* Cr₂BaAsO₁₀ (P1̄): r²SCAN C45 -3.3 GPa, C46 -1.7 GPa, C56 -0.6 GPa
* NbTi₃B₄ (Amm2): r²SCAN C11 544 GPa, C12 102 GPa, C13 83.2 GPa, C22 451 GPa, C23 122 GPa, C33 459 GPa
* MgZr4N5 (I4/m): r²SCAN C11 478 GPa, C12 126 GPa, C13 115 GPa, C33 522 GPa, C44 152 GPa, C66 165 GPa
* In₆Mg₆Sr (Immm): r²SCAN C44 26.0 GPa, C55 24.1 GPa, C66 26.6 GPa
* GaNb4Te8 (R3m): r2SCAN+rVV10 C11 103 GPa, C12 46.4 GPa, C13 36.4 GPa, C33 112 GPa, C44 26.0 GPa, C14 -5.5 GPa
* SnAsO₄F (Pnma): r²SCAN C11 162 GPa, C12 26.6 GPa, C13 22.4 GPa, C22 264 GPa, C23 33.6 GPa, C33 40.6 GPa
* alpha-Zn2P2O7 (C2/c): r²SCAN C46 -6.9 GPa
* Ru₃V₂Zr (P4/mmm): r²SCAN C11 396 GPa, C12 142 GPa, C13 153 GPa, C33 330 GPa, C44 64.0 GPa, C66 66.5 GPa
* Pd₁₂Mn₃Ti (P4/mmm): r²SCAN C11 216 GPa, C12 144 GPa, C13 146 GPa, C33 214 GPa, C44 91.5 GPa, C66 92.2 GPa
* SrAl2O4 (C2): r²SCAN C44 50.4 GPa, C55 60.2 GPa, C66 43.3 GPa, C15 20.8 GPa, C25 1.9 GPa, C35 9.7 GPa
* Zn₄Rh₂La (P4₂/mnm): r²SCAN C11 129 GPa, C12 95.5 GPa, C13 106 GPa, C33 147 GPa, C44 30.2 GPa, C66 40.2 GPa
* ZnRh₂Ti (P4/mmm): r²SCAN C11 295 GPa, C12 192 GPa, C13 138 GPa, C33 320 GPa, C44 86.4 GPa, C66 112 GPa
* ZnAu₇ (Fm3̄m): r²SCAN C11 162 GPa, C12 142 GPa, C44 21.3 GPa
* PdV₂Ti₂ (I4/mmm): r²SCAN C11 247 GPa, C12 124 GPa, C13 129 GPa, C33 246 GPa, C44 51.6 GPa, C66 65.8 GPa
* RuCoLa₄ (P2₁/c): r²SCAN C11 68.7 GPa, C12 30.8 GPa, C13 36.0 GPa, C22 62.3 GPa, C23 33.0 GPa, C33 78.4 GPa
* Ta2BSe2 (R-3m): r2SCAN+rVV10 C11 253 GPa, C12 62.4 GPa, C13 17.5 GPa, C33 60.4 GPa, C44 16.8 GPa, C14 -5.7 GPa
* BiAg₇Se₆ (R3): r²SCAN (remark: elastically unstable) C11 60.6 GPa, C12 52.9 GPa, C13 33.9 GPa, C33 49.6 GPa, C44 -2.3 GPa, C14 9.0 GPa
* Sc4SbS3 (P63/mmc): r²SCAN C11 151 GPa, C12 54.6 GPa, C13 71.1 GPa, C33 159 GPa, C44 80.6 GPa
* WCoGdNaO₆ (P2₁): r2SCAN+U C11 225 GPa, C12 104 GPa, C13 101 GPa, C22 227 GPa, C23 104 GPa, C33 221 GPa
* RuTa4S8 (P63/mmc): r²SCAN C11 244 GPa, C12 71.6 GPa, C13 48.2 GPa, C33 181 GPa, C44 71.0 GPa
* C₈H₁₆N₂O₆Zn (P2₁/c): r2SCAN+rVV10 C46 -1.1 GPa
* ordered CdSe₀.₂S₀.₈ (R3m): r2SCAN+rVV10 C11 87.7 GPa, C12 50.1 GPa, C13 44.9 GPa, C33 93.4 GPa, C44 13.4 GPa, C14 -7.3 GPa
* PtRhGe₂ (Pmn2₁): r²SCAN C44 96.9 GPa, C55 83.9 GPa, C66 85.4 GPa
* Lu₄Ca₃O₉ (R3): r²SCAN C11 228 GPa, C12 106 GPa, C13 66.4 GPa, C33 267 GPa, C44 35.2 GPa, C14 4.3 GPa
* Ca₃Sr₂Si₇ (P6̄2m): r²SCAN C11 112 GPa, C12 30.3 GPa, C13 29.9 GPa, C33 129 GPa, C44 36.9 GPa
* In₅IrSr (P4/mmm): r²SCAN C11 124 GPa, C12 32.5 GPa, C13 38.8 GPa, C33 99.3 GPa, C44 38.3 GPa, C66 33.3 GPa
* La2RuAuC (P4/mmm): r²SCAN C11 171 GPa, C12 50.1 GPa, C13 43.8 GPa, C33 343 GPa, C44 16.1 GPa, C66 28.7 GPa
* AlZn₁₁Zr (C2/m): r²SCAN C46 -1.4 GPa
* Sr₈ON₄ (F4̄3m): r2SCAN+rVV10 C11 58.8 GPa, C12 40.3 GPa, C44 28.8 GPa
* Ta8Nb3W2 (P-1): r²SCAN C11 298 GPa, C12 161 GPa, C13 169 GPa, C22 305 GPa, C23 163 GPa, C33 296 GPa
* MgAg₂GeTe₄ (I4̄2m): r2SCAN+rVV10 C11 55.9 GPa, C12 40.4 GPa, C13 39.2 GPa, C33 55.1 GPa, C44 17.8 GPa, C66 18.8 GPa
* SnMnNi₂O₆ (R3): r2SCAN+U and HSE06 C11 346 GPa, C12 148 GPa, C13 143 GPa, C33 306 GPa, C44 115 GPa, C14 -5.3 GPa